First-principles data

With DFT (r2SCAN), we obtain for half-Heusler ZrPdBi a density of 9.80 g/cm³, an energy above competing phases of 123 meV/atom, a cohesive energy of 4.50 eV/atom and a states at Fermi level of 0.71 per eV per atom.
Calculations on monoclinic Ba2InSbP [P2_1/m, monoclinic] (under 1 GPa) with DFT (PBEsol) yield a volume of 33.3 Å³ per atom.
With DFT (r2SCAN), we obtain for monoclinic Y2WMnSi2C [Cm, monoclinic] a resistivity times mean free path along worst axis of 72.4 ×10⁻¹⁶ Ω m².
With DFT (r2SCAN), we obtain for orthorhombic ZnIn14Ga [Cmmm, orthorhombic] a mean Bader charge (Zn) of -0.09 e, a mean Bader charge (In) of 0.02 e and a mean Bader charge (Ga) of -0.15 e.
Calculations on a Zn vacancy defect in tetragonal BeZnSn2As4 [I-4, tetragonal] with r2SCAN with HSE06 band edges (remark: further charges may be stable) yield a unpaired electrons (charge +2) of 0.00, a unpaired electrons (charge +1) of 1, a unpaired electrons (charge 0) of 0.00 and a unpaired electrons (charge -2) of 0.00.
Calculations on tetragonal Ta2NbRh [P4/mmm, tetragonal] with DFT (r2SCAN) yield a volume of 16.9 Å³ per atom.
With DFT (r2SCAN), we obtain for tetragonal Li2BeSnSe4 [I-4, tetragonal] (under 1.5 GPa) a hole mass (harmonic mean over directions) of 0.542 m_e.
Calculations on monoclinic TlAg3Cl2F6 [C2/m, monoclinic] with r2SCAN shifted to the HSE06 gap yield a refractive index at long wavelengths of 3.79, an electronic permittivity of 14.3, a refractive index at 589 nm of 1.42, a birefringence at long wavelengths of 2.916, a birefringence at 589 nm of 0.704 and an onset of direct absorption at 1 per μm of 0.75 eV.
Calculations on monoclinic Cu6AsSe2 [C2/c, monoclinic] with DFT (r2SCAN) yield a states at the Fermi level of 0.43 per eV per atom.
With DFT (r2SCAN), we obtain for hexagonal La3Co2In4 [P-6, hexagonal] a resistivity times mean free path along worst axis of 119 ×10⁻¹⁶ Ω m².
With DFT (r2SCAN), we obtain for monoclinic Zr6GeAs3P2 [C2/m, monoclinic] a plasma frequency of 3.43 eV, a rms Fermi velocity of 4.75 ×10⁵ m/s, a resistivity times mean free path of 21.5 ×10⁻¹⁶ Ω m², a lowest plasma frequency of 2.54 eV, a highest plasma frequency of 4.34 eV and a resistivity times mean free path along best axis of 14.6 ×10⁻¹⁶ Ω m².
Calculations on orthorhombic Sr2PdCuAl4 [Amm2, orthorhombic] with DFT (r2SCAN) yield a plasma frequency of 4.22 eV, a rms Fermi velocity of 5.95 ×10⁵ m/s, a resistivity times mean free path of 17.5 ×10⁻¹⁶ Ω m², a lowest plasma frequency of 3.63 eV, a highest plasma frequency of 4.65 eV and a resistivity times mean free path along best axis of 15.3 ×10⁻¹⁶ Ω m².